Simulation summary

r2SCAN gives Ba₂La₂Th₂O₉ (C2/m, monoclinic) a volume of the unit cell (30 atoms) of 524.7 Å³.